First-principles data

Crystal  Symmetry  Case  Theory  Calculated band gap [eV]
TiPt2S5Se  P3m1  +2% biaxial strain in the (0001) plane, other dimensions held  HSE06+D3(BJ)  0.81